| Formula | Symmetry | Method | Result |
|---|---|---|---|
| tetragonal Ba3ZrHf2O9 | P4/mmm | MACE-MPA-0 (machine-learned potential) | unit cell volume 225.8 Å³; number of formula units Z 1; volume per atom 15.06 Å³ |
| rhombohedral Zr6Al3BC7 | R3m | r²SCAN | unit cell volume (hexagonal axes, 51 atoms) 650.2 Å³; volume per atom 12.75 Å³ |
| rhombohedral strontium metasilicate | R-3m | rigid-ion Morse (force field) | unit cell volume (hexagonal axes) 511.6 Å³; number of formula units Z 9; volume per atom 11.37 Å³ |
| FrP7 | Pbcm | r2SCAN+rVV10 | unit cell volume 858.2 Å³; number of atoms in the cell 32 |
| tetragonal Ta2Au | I4/mmm | PET-OMat-S (machine-learned potential) | unit cell volume 107.2 Å³; number of atoms in the cell 6 |
| trigonal Ni2ScTe4 | P-3m1 | r2SCAN+rVV10 | unit cell volume (7 atoms) 153.9 Å³ |
| cubic Ni2TaAl | Fm-3m | r2SCAN0 | unit cell volume 205.8 Å³; number of formula units Z 4 |
| cubic cadmium peroxide | Pa-3 | r2SCAN50 | unit cell volume (Z = 4) 144.3 Å³; volume per atom 12.02 Å³ |
| trigonal Ti4Mo2Tc3 | P-3m1 | r²SCAN | unit cell volume 135.8 Å³; number of atoms in the cell 9; volume per atom 15.09 Å³ |
| orthorhombic InTiIrO5 | Pna2_1 | r2SCAN+U | unit cell volume (Z = 4) 345.9 Å³; volume per atom 10.81 Å³ |
| monoclinic Na2NiRhO6 | C2/c | r2SCAN+U | unit cell volume (Z = 4) 472.8 Å³; volume per atom 11.82 Å³ |
| Na3MnPu2Se6 | C2/m | r2SCAN+rVV10 | unit cell volume (Z = 2) 592.6 Å³ |
| rhombohedral Ge7S2Se2Te3 | R-3m | GGA-PBEsol | unit cell volume (hexagonal axes) 945.1 Å³; number of atoms in the cell 42 |
| cubic Sr4MnTi3O12 | Im-3m | r²SCAN | unit cell volume (40 atoms) 466.4 Å³ |
| AlIn2GaAs4 | P-42m | SevenNet-l3i5 (machine-learned potential) | unit cell volume 213.0 Å³; number of atoms in the cell 8 |
| Au3AsSe4 | P-43m | GGA-PBEsol | unit cell volume (Z = 1) 201.2 Å³; volume per atom 25.15 Å³ |